First-principles data

When CdMoTeO6 (P-421m) is calculated with r2SCAN meta-GGA, the unit cell volume (Z = 2) is 254.9 Å³.

When PbCdSeTe (R3m) is calculated with DFT (PBEsol), the unit cell volume (hexagonal axes, Z = 3) is 329.1 Å³ and the volume per atom is 27.42 Å³.

When monoclinic Pt₃Cu₄Sn (C2/m, no. 12) is calculated with r2SCAN meta-GGA, the unit cell volume is 225.9 Å³ and the number of formula units Z is 2.

We ran r2SCAN meta-GGA on trigonal In₂UO₆ (P3̄1m, no. 162) and found that its unit cell volume is 118.1 Å³, its number of atoms in the cell is 9 and its volume per atom is 13.12 Å³.

When Pt2ZnAl3 (Pn-3m) is calculated with r²SCAN+rVV10, the unit cell volume is 204.0 Å³ and the number of formula units Z is 2.

When trigonal RbFe(SO₄)₂ (P3̄, no. 147) is calculated with r2SCAN meta-GGA, the unit cell volume (12 atoms) is 171.0 Å³ and the volume per atom is 14.25 Å³.

When tetragonal Li₂BaSiSe₄ (I4̄2m, no. 121) is calculated with r²SCAN+rVV10, the unit cell volume (16 atoms) is 397.4 Å³ and the volume per atom is 24.84 Å³.

When Hg2SiTe4 (I-42m) is calculated with DFT (PBEsol), the unit cell volume is 463.9 Å³ and the number of formula units Z is 2.

When In3As2Sb (Imm2) is calculated with DFT (PBEsol), the unit cell volume is 362.7 Å³ and the number of atoms in the cell is 12.

When BaSr5GaBiO2 (P4/mmm) is calculated with r²SCAN+rVV10, the unit cell volume is 274.3 Å³ and the number of atoms in the cell is 10.

When rhombohedral LaCo₄Al₃ (R3̄m, no. 166) is calculated with DFT (PBEsol), the unit cell volume (hexagonal axes) is 338.6 Å³, the number of atoms in the cell is 24 and the volume per atom is 14.11 Å³.

We ran DFT (PBEsol) on tetragonal WVSi₄ (I4₁/amd, no. 141) and found that its unit cell volume is 311.3 Å³ and its number of formula units Z is 4.

When Sr2FeO3F (P4/nmm) is calculated with r²SCAN+U, the unit cell volume (Z = 2) is 196.4 Å³.

We ran DFT (PBEsol) on trigonal MgZnAsCl (P3m1, no. 156) (remark: doubtful: the cell's symmetry or starting geometry may have kept it from a lower structure) and found that its unit cell volume is 102.0 Å³ and its number of atoms in the cell is 4.

When orthorhombic MgAg₂ (Cmcm, no. 63) is calculated with DFT (PBEsol), the unit cell volume is 206.7 Å³ and the number of atoms in the cell is 12.

We ran MACE-MPA-0 (machine-learned potential) on PtIr2NiSi4 (Pm) and found that its unit cell volume (8 atoms) is 113.6 Å³.

We ran HSE12s on rhombohedral ordered Hg₀.₅Cd₀.₅Se (R3m, no. 160) and found that its unit cell volume (hexagonal axes, 24 atoms) is 698.8 Å³ and its volume per atom is 29.12 Å³.

We ran r2SCAN meta-GGA on cubic Zn₂In₃ (I4̄3d, no. 220) and found that its unit cell volume is 956.0 Å³ and its number of atoms in the cell is 40.

When rhombohedral PbTiS₂ (R3̄m, no. 166) is calculated with r2SCAN meta-GGA, the unit cell volume (hexagonal axes, 12 atoms) is 268.7 Å³.

We ran rev-vdW-DF2 on monoclinic SiSeI₂ (C2/m, no. 12) (remark: doubtful) and found that its unit cell volume (Z = 4) is 513.7 Å³.

We ran DFT (PBEsol) on tetragonal Mn₂PtNi₅ (P4/mmm, no. 123) and found that its unit cell volume is 91.71 Å³ and its number of atoms in the cell is 8.

We ran DFT (PBEsol) on cubic CsI (Fm3̄m, no. 225) and found that its unit cell volume (Z = 4) is 444.5 Å³.

When tetragonal CaCrO₂ (P4/mmm, no. 123) is calculated with MACE-MPA-0 (machine-learned potential) (remark: not the ground state), the unit cell volume is 52.85 Å³, the number of formula units Z is 1 and the volume per atom is 13.21 Å³.

When Zr₂InC MAX phase (P6₃/mmc, no. 194) is calculated with HSE06 hybrid DFT, the unit cell volume (Z = 2) is 145.9 Å³.

When cubic V₄RhPt (F4̄3m, no. 216) is calculated with PET-OMAD-S (machine-learned potential), the unit cell volume is 312.8 Å³ and the number of atoms in the cell is 24.

We ran r2SCAN meta-GGA on Sn2SeS (P4/mmm) and found that its unit cell volume is 102.7 Å³ and its number of formula units Z is 1.

We ran r2SCAN meta-GGA on Mn3Ir (P63/mmc) and found that its unit cell volume (Z = 2) is 91.13 Å³.

We ran r2SCAN meta-GGA on Cd3ZnS2Se2 (R3m) and found that its unit cell volume (hexagonal axes) is 612.6 Å³ and its number of formula units Z is 3.

When KNaO (Cmmm) is calculated with HSE06 hybrid DFT, the unit cell volume is 250.0 Å³ and the number of atoms in the cell is 12.

When trigonal Cs₃ClBr₂ (P3̄m1, no. 164) is calculated with rSCAN, the unit cell volume (Z = 1) is 280.7 Å³.

When InSb-I is calculated with PET-OMat-S (machine-learned potential), the unit cell volume is 292.0 Å³, the number of formula units Z is 4 and the volume per atom is 36.50 Å³.

We ran PET-MAD-S 1.6 (machine-learned potential) on hexagonal Lu₆IrTeSe (P6̄2c, no. 190) and found that its unit cell volume is 427.0 Å³ and its number of atoms in the cell is 18.